Simulation summary

We ran r2SCAN meta-GGA on Ga5AlP2Sb4 (C2) (-2.4% biaxial strain in the (001) plane) and found that its directionally averaged hole effective mass (harmonic mean) is 0.153 m₀, its total energy per atom referenced to zero strain is 10.66 meV/atom and its average in-plane normal stress (+ tensile, − compressive) is -2.814 GPa.
When Y2SbTe (C2/m) is calculated with r2SCAN+D3(BJ)-ATM, the electronic density of states near the Fermi level (within about 0.4 eV) is 0.395 states/eV per atom.
We ran r2SCAN meta-GGA on Y2NiGe6 (Cmmm) and found that its DOS at the Fermi level is 0.31 per eV per atom.
We ran SCAN on Al2N5Sc2Y (C2/m, monoclinic) and found that its computed minimum direct band gap is 1.601 eV.
When alpha-Ca2O7P2 is calculated with r2SCAN meta-GGA (remark: elastically unstable), the elastic stiffness C11 is 120 GPa, the elastic stiffness C12 is 44.8 GPa, the elastic stiffness C13 is 32.1 GPa, the elastic stiffness C22 is 129 GPa, the elastic stiffness C23 is 59.1 GPa and the elastic stiffness C33 is 125 GPa.
We ran r2SCAN meta-GGA on Nb2FePtSn2 (I-42d) (at 300 K) and found that its κ_L along a is 9.8 W/mK, its κ_L along b is 9.8 W/mK and its κ_ph ∥ c is 9.1 W/mK.
We ran r2SCAN meta-GGA on a neutral missing lanthanum atom in BCo4La (P6/mmm, hexagonal) (under La-rich growth conditions, 1a site at x = 0, y = 0, z = 0) and found that its defect formation enthalpy ΔH_f is 2.43 eV.
When In3IrPd2 (Cmmm, orthorhombic) is calculated with r2SCAN meta-GGA, the shortest Ir–In bond length is 2.80 Å and the shortest Pd–In bond length is 2.80 Å.
We ran r2SCAN+rVV10 on TiRu(110) [Pm-3m] deposited on B2O3(01-11) [P3121] and found that its closest atomic contact across the interface is 2.05 Å and its interfacial dipole energy is 0.230 eV.
When BaLa2Se4 (Cmcm) (at 300 K) is calculated with r2SCAN+rVV10, the κ_L along a in a single 100 nm grain is 1.4 W/mK, the lattice thermal conductivity along the b axis within a single 100 nm grain is 1.0 W/mK and the c-axis κ_ph within one 100 nm crystallite is 0.85 W/mK.
When Th6CoTl2 (P-62m) is calculated with r2SCAN meta-GGA, the shortest Th–Co bond length is 2.82 Å and the shortest Th–Tl bond length is 3.30 Å.
When Bi2Ca2CsRb (P4mm, tetragonal) (T = 600 K) is calculated with r2SCAN+rVV10, the κ_L along a is 0.81 W/mK, the κ_L along b is 0.81 W/mK and the κ_ph ∥ c is 0.33 W/mK.
We ran r2SCAN meta-GGA on CuEuFSe (P4/nmm, tetragonal) and found that its u_rms,∥c(F, 298 K) is 0.111 Å and its u_rms,⊥c(F, 298 K) is 0.100 Å.
When Ba3CrO9Sn2 (C2/m, monoclinic) is calculated with r2SCAN+U, the largest local spin moment inside an integration sphere is 1.74 μ_B.
We ran r2SCAN meta-GGA on Ca2O7V2 (C2/m, monoclinic) (T = 300 K) and found that its cubic anharmonic force as a percentage of the harmonic force at classical thermal displacements is 15, its percentage share of four-phonon interactions in the scattering of heat-conducting phonons is 22 and its 100 × κ_C/(κ_P + κ_C) is 12.
When FK5O16Pr4Si4 (I-4, tetragonal) is calculated with r2SCAN meta-GGA, the elastic stiffness C11 is 170 GPa, the elastic stiffness C12 is 63.7 GPa, the elastic stiffness C13 is 60.6 GPa, the elastic stiffness C33 is 171 GPa, the elastic stiffness C44 is 42.7 GPa and the elastic stiffness C66 is 36.1 GPa.